Ga2ZnSe3S [P1]; DFT-r2SCAN (remark: signs depend on the cell's orientation); piezoelectric matrix element e31 (stress-charge form) -0.01 C/m2; piezoelectric matrix element e32 (stress-charge form) 0.00 C/m2; piezoelectric matrix element e33 (stress-charge form) -0.02 C/m2; piezoelectric matrix element e34 (stress-charge form) 0.02 C/m2; piezoelectric matrix element e35 (stress-charge form) -0.01 C/m2; piezoelectric matrix element e36 (stress-charge form) -0.09 C/m2
Ti2Sn3S4Se6 [P3m1]; rev-vdW-DF2; mean atomic volume 23.8 A^3/atom
MgPbCdO2ICl [Cm]; MACE-MPA-0 (machine-learned potential); bulk modulus K 21 GPa
WCo2 [Fd-3m]; DFT-r2SCAN; lowest zone-center optical phonon frequency (negative if imaginary) 103.5 1/cm
Ru2BaGe2B [P4/mmm]; DFT-r2SCAN; plasma frequency 3.49 eV; √⟨v_F²⟩ 5.69 ×10⁵ m/s; ρλ 23.5 ×10⁻¹⁶ Ω m²; lowest plasma frequency ω_p 2.78 eV; largest intraband plasma frequency 3.80 eV; ρ × λ (best axis) 19.9 ×10⁻¹⁶ Ω m²
TlLi2PO4 [I-42m]; DFT-PBEsol (remark: without LO-TO splitting); highest-frequency Γ mode without LO–TO splitting 955 1/cm
silinaite (NaLiSi2O5·2H2O); DFT-r2SCAN; average QTAIM charge of Na 0.90 e; average QTAIM charge of Li 0.90 e; average QTAIM charge of H 0.61 e; average QTAIM charge of Si 3.33 e; average QTAIM charge of O -1.56 e
ZnSe3O9 [Cc]; DFT-r2SCAN; bulk modulus divided by modulus of rigidity 3.07; longitudinal acoustic velocity 3.08 km s⁻¹; speed of sound (transverse waves) 1.47 km s⁻¹; Debye-averaged speed of sound 1.65 km s⁻¹; Debye temperature (Θ_D) 198 K; amorphous limit of the lattice thermal conductivity 0.54 W m⁻¹ K⁻¹
Heusler SnCoCu2, double counting: fixed, kelvin: 600; PBEsol+DMFT at 600 K with a fixed double counting, paramagnetic; calculated paramagnetic-phase band gap from dynamical mean-field theory 0.0 eV; mass enhancement m*/m from DFT+DMFT 3.90; electronic specific heat coefficient γ per formula unit from dynamical mean-field theory 46.5 mJ/(mol K²); largest dynamically screened local magnetic moment along a single axis in the paramagnetic phase (DMFT) 1.20 μ_B; max. local √⟨m_z²⟩ (DMFT) 1.66 μ_B
Ca2MnO3(PO4) [Cm]; r2SCAN+U; magnetic ordering temperature in the mean-field approximation 4.2 K; Curie–Weiss temperature -1.9 K; magnon energy bandwidth 1.4 meV; maximum magnon velocity 0.69 km s⁻¹; smallest spin wave velocity 0.05 km s⁻¹
ZrSc4N4 [C2/m]; DFT-r2SCAN; mean atomic volume 13.0 A^3/atom
Au4Mn(101) surface [I4/m], Au termination above Au, Au and Au and, on the other side, Mn termination above Au; DFT-r2SCAN; surface energy averaged over both terminations 1.21 J/m²; mean surface stress (f_xx + f_yy)/2 (tension positive) 1.0 N/m
InMnCsI4 [P2_1/m]; r2SCAN+U+rVV10; Curie–Weiss temperature -6.9 K
TiZrBa2N4 [I-4], lattice fixed to that of Ba2HfZrN4; DFT-r2SCAN; lowest zone-center optical phonon frequency (negative if imaginary) 78.32 1/cm; ⟨ε_∞⟩ 6.491; directionally averaged long-wavelength refractive index 2.548; optical birefringence (extraordinary minus ordinary) -0.103
NdRbSe2 [R-3m], electrons as charge carriers; DFT-HSE06; thermoelectric power (TEP) at 900 K with doping of 1e+18 per cubic centimetre -674 μV/K; thermoelectric power (TEP) at 900 K with doping of 1e+19 per cubic centimetre -476 μV/K; thermoelectric power (TEP) at 900 K with doping of 1e+20 per cubic centimetre -281 μV/K; thermoelectric power (TEP) at 900 K with doping of 1e+21 per cubic centimetre -114 μV/K
non-crystalline 54.9Al2O3·13.3Y2O3·23ZrO2·8.8La2O3; r2SCAN+rVV10 (remark: a learned potential made the glass); mass per unit volume 4.144 g cm⁻³; E-modulus 114.312 GPa; average cation coordination 5.179; mean bond length ⟨d⟩ 2.045 Å; ΔE_f -3.447 eV per atom
TiNbMnFe [P4mm]; DFT-r2SCAN; ρλ figure of merit along the worst transport axis 31.2 ×10⁻¹⁶ Ω m²
Th2N2S [P-3m1]; DFT-r2SCAN; α_e 1.23; polaronic binding energy of a conduction electron 75 meV; electron effective mass including polaronic renormalisation 0.88 m_0; Fröhlich coupling constant α for holes 1.59; binding energy of the hole polaron 97 meV; ⟨ħω_LO⟩ 61 meV
In2ZnBaGe [Imm2]; DFT-r2SCAN; real part ε_1 of the complex permittivity for 633 nm light 3.5; imaginary dielectric function ε_2(633 nm) 25
GaNiCoFe [I-4m2], Au dopant on a Co site (AuCo), 1/8 substitution; AM05; density of states N(E) averaged over approximately E_F ± 0.4 eV 0.794 states/eV per atom; spin polarisation near the Fermi level -48.44 %; total magnetization of the cell 30.39 μ_B; largest local spin magnetic moment μ_spin 2.684 μ_B
AgBa2O2Cl [R-3m]; r2SCAN+rVV10; splitting of the top two valence bands 0.02 eV
NiAg6F8 [R-3]; r2SCAN+U; E above hull 16 meV atom⁻¹; crystal density 6.98 g cm⁻³
Al2O3 [C2/m]; DFT-r2SCAN; average QTAIM charge of Al 2.58 e; average QTAIM charge of O -1.72 e
ordered Cs2Te0.5S0.5 [P4/mmm]; r2SCAN+rVV10 shifted to the HSE06 gap; calculated absorption onset relative to the band gap 0.56 eV; energy at which direct absorption first reaches 10 per micrometre 3.48 eV; linear absorption coefficient (direct transitions, 589 nm) 0.00 per μm; ideal solar cell efficiency for a 0.5 μm thick absorber with direct absorption only 2.9 %
Gd2Pd2O7 [Fd-3m]; DFT-HSE06; calculated minimum direct energy gap 2.84 eV
ZnO [Pm-3n]; DFT-r2SCAN; C11 188 GPa; C12 86.2 GPa; C44 17.2 GPa
CoTeI [Pmmn], [100] axis strained uniaxially by +0.8%; r2SCAN+rVV10; lowest zone-center optical phonon frequency (negative if imaginary) 53.43 1/cm
YIn3Sc2Sb6 [P3m1]; DFT-HSE06; density of states N(E) averaged over approximately E_F ± 0.4 eV 0.323 states/eV per atom
Au3Nb2Ta4C3 [C2/c]; DFT-r2SCAN; mean atomic volume 14.8 A^3/atom
Au5Mg [P-62m]; PET-OMat-S (machine-learned potential); lowest zone-center optical phonon frequency (negative if imaginary) 60.96 1/cm
In2GeSe [I-42d], Ge-on-Se antisite defect (GeSe), optimal growth conditions for forming the defect; r2SCAN+rVV10 with HSE06 band edges; formation energy for E_F in the middle of the band gap 1.48 eV
FeTlF6(11-26) surface [R-3]; r2SCAN+U; surface energy γ 0.58 J/m²